{"compound": "Sr5LaAg6", "space_group": "Immm", "method": "r²SCAN", "unscreened free-electron (Drude) plasma energy [eV]": 4.02, "smallest eigenvalue of the unscreened plasma frequency tensor [eV]": 3.56, "lowest bulk plasmon energy [eV]": 10.12, "Q_LSP (−ε′/ε″) at 633 nm": 0.25, "percentage of solar radiation absorbed by an opaque slab [%]": 40, "light transmittance τv of a 10 nm layer [%]": 49}
{"compound": "barium calcium indium nitride (BaCaInN)", "space_group": "Cmcm, #63", "method": "r2SCAN+rVV10", "imaginary dielectric function ε2 (interband only) at 3 eV": 6.7, "imaginary dielectric function ε2 (interband only) at 5 eV": 4.1}